Computed values

When CaGaSb [Pnma] is calculated with r2SCAN+rVV10, the zz component of the Ca electric-field-gradient tensor in its principal axis system is 0.79 ×10²¹ V/m², the Ca quadrupolar asymmetry parameter ηQ is 0.80, the magnitude of e²qQ/h at the Ca site is 0.781 MHz, the highest zero-field quadrupole resonance frequency of the Ca nuclei is 0.156 MHz, the zz component of the Ga electric-field-gradient tensor in its principal axis system is -4.56 ×10²¹ V/m² and the Ga quadrupolar asymmetry parameter ηQ is 0.42.
We ran hybrid DFT (HSE06) on Li2Zn3Ge3O4N4 [P-4] and found that its calculated smallest direct band-gap energy Eg,dir is 3.68 eV, its theoretical density is 5.15 g/cm³ and its energy relative to the most stable decomposition products is 23 meV/atom.
When conduction-band electrons in Ba₃Y₂WO₉ [P3̄m1] is calculated with r2SCAN+SOC, the 600 K Seebeck coefficient when doped to 1e+18 carriers per cubic centimeter is -736 μV K⁻¹, the 600 K Seebeck coefficient when doped to 1e+19 carriers per cubic centimeter is -538 μV K⁻¹, the 600 K Seebeck coefficient when doped to 1e+20 carriers per cubic centimeter is -343 μV K⁻¹ and the 600 K Seebeck coefficient when doped to 1e+21 carriers per cubic centimeter is -158 μV K⁻¹.
We ran r2SCAN+rVV10 on cubic AgCl(110) on a monoclinic Sb₂AsS₂(201̄) substrate and found that its interface separation energy is 0.54 J/m2, its minimum interfacial distance is 2.59 Å and its interface dipole is 1.46 eV.
When Sr₃Fe₂GaO₉ [P3̄m1] is calculated with DFT (r2SCAN), the magnetic ordering (Curie) temperature is 352 K, the mean-field estimate of the ordering temperature is 505 K, the Curie–Weiss θ is 505 K and the energy span of the magnon dispersion is 140 meV.
When C₃₂H₁₆Cl₂GeN₈ [P1̄] is calculated with r2SCAN+rVV10, the C–H nearest-neighbor distance is 1.08 Å, the C–N nearest-neighbor distance is 1.32 Å, the distance between nearest carbon atoms is 1.39 Å, the Ge–N nearest-neighbor distance is 1.95 Å and the Ge–Cl nearest-neighbor distance is 2.30 Å.
We ran DFT (r2SCAN) on La₃YSc₄O₁₂ [Pm] and found that its Raman shift Δν̃ of the most intense peak is 212 cm⁻¹, its percentage contribution of the strongest mode to the total integrated Raman intensity is 9, its scattering efficiency of the strongest Raman-active phonon is 41 ×10⁻⁹ per cm per sr, its total Raman efficiency S_tot is 450 ×10⁻⁹ per cm per sr and its mean optical dielectric constant is 4.56.
When Rb₁₀K₉In(N₃)₂₀ [P1] is calculated with r2SCAN+rVV10, the calculated band gap is 3.92 eV.
We ran r2SCAN+rVV10 with HSE06 band edges on interstitial H in Pt2SnS6 [C2/m] and found that its unpaired electron count at charge +1 is 0.00, its unpaired electron count at charge 0 is 1 and its unpaired electron count at charge -1 is 0.00.
We ran DFT (r2SCAN) on CsCl-type VMn and found that its V–Mn nearest-neighbor distance is 2.58 Å.
When the (010) surface of AgSnON [Pmc21] is calculated with DFT (r2SCAN), the VBM depth below vacuum is 5.71 eV.
We ran dielectric-dependent PBE0 on the amorphous Hf₀.₇B₀.₃O₁.₅₉N₀.₁₈–GaN interface (remark: a learned potential made the glass) and found that its calculated insulator bandgap Eg is 5.708 eV.
We ran r2SCAN+rVV10 with HSE06 band edges on a L12 VRh₃(110)/orthorhombic AlGaN₂(100) [wurtzite (11-20)] Schottky contact, lattice match 3 (remark: this method failed a lab check: a barrier's change between two metals on one substrate) and found that its n-type SBH is 2.04 eV and its p-type SBH is 2.35 eV.
When CaNi₄Sn [F4̄3m] is calculated with DFT (r2SCAN), the zz component of the Ca electric-field-gradient tensor in its principal axis system is 0.00 ×10²¹ V/m², the zz component of the Ni electric-field-gradient tensor in its principal axis system is -3.34 ×10²¹ V/m², the Ni quadrupolar asymmetry parameter ηQ is 0.00, the magnitude of e²qQ/h at the Ni site is 13.1 MHz, the highest zero-field quadrupole resonance frequency of the Ni nuclei is 6.54 MHz and the zz component of the Sn electric-field-gradient tensor in its principal axis system is 0.00 ×10²¹ V/m².
When Ac2BrF5 [Immm] is calculated with DFT (r2SCAN), the zz component of the Ac electric-field-gradient tensor in its principal axis system is 23.6 ×10²¹ V/m², the Ac quadrupolar asymmetry parameter ηQ is 0.39, the zz component of the Br electric-field-gradient tensor in its principal axis system is -10.9 ×10²¹ V/m², the Br quadrupolar asymmetry parameter ηQ is 0.25, the magnitude of e²qQ/h at the Br site is 81.1 MHz and the highest zero-field quadrupole resonance frequency of the Br nuclei is 41.0 MHz.
When B at infinite dilution in Nb₃N [Pnma] is calculated with DFT (r2SCAN), the solution energy of B on the N site is -0.45 eV, the enthalpy of solution of B substituting for N at the solubility limit is 1.34 eV and the change in supercell volume on replacing one nitrogen atom with boron is 3.2 Å^3.
We ran DFT (r2SCAN) on silicon ditelluride (SiTe₂) [Pa3̄] and found that its mean atomic volume is 26.1 Å³/atom.
We ran r2SCAN+D3 on cubic Laves phase GdRh₂ and found that its Gd spin magnetic moment ms is 7.12 Bohr magnetons.
When F on Te's site in Ag2Ga2Te3Se [C2] (site 2a at 0 0.71 0) is calculated with hybrid DFT (HSE06), the ε(+/−) − Ev is 0.86 eV and the Ec − ε(+/−) is 0.40 eV.
We ran RPA+ on r2SCAN's orbitals on migration of the Y_Ti–V_Ti pair in anatase titanium(IV) oxide (5- charge state) (remark: The guest and the vacancy have formal charges of one sign, so they may repel, and be kept together only by the definition; this method missed its lab check) and found that its activation energy for migration along [0 1 0] is 1.98 eV.
When Pb₂Ir₂O₇ pyrochlore is calculated with r2SCAN shifted to the HSE06 gap, the long-wavelength refractive index is 5.27, the electronic contribution to the dielectric constant is 27.8, the refractive index at 589 nm is 1.14, the E_onset (direct absorption, α = 1/μm) is 0.79 eV, the calculated absorption threshold measured from the band-gap energy is 0.28 eV and the E_onset (direct absorption, α = 10/μm) is 0.86 eV.
We ran r2SCAN+rVV10 on layered LiNbO₂(0001) on a tetragonal GeO₂(101) substrate and found that its minimum interfacial distance is 1.94 Å.
We ran hybrid DFT (HSE06) on the nitrogen self-interstitial in glassy SiN (atomic ratio Si:N = 42.9:57.1) (remark: this method missed its lab check in oxides; a learned potential made the glass; only 2 of 6 sites gave a value) and found that its σ[ε_vert(-3→-2) − E_VBM] over sites is 0.58 eV.
When Zr3PtC [Cmcm] is calculated with DFT (r2SCAN), the g(EF) is 0.52 per eV per atom.